Calculated properties

Sr<sub>2</sub>NiTeO<sub>6</sub> (I4/m, No. 87) was studied in r2SCAN+U and HSE06, where its ν of the strongest IR band equals 660 cm^-1, its I<sub>IR</sub> of the strongest band equals 1766 km/mol, its summed IR intensity ΣI_IR equals 6522 km/mol and its highest polar longitudinal optical phonon frequency equals 754 cm^-1. Within r2SCAN+U and HSE06, γ-LiFeO<sub>2</sub> is found to have a ν of the strongest IR band of 295 cm^-1, an I<sub>IR</sub> of the strongest band of 1457 km/mol, a summed IR intensity ΣI_IR of 3646 km/mol and a highest polar longitudinal optical phonon frequency of 704 cm^-1.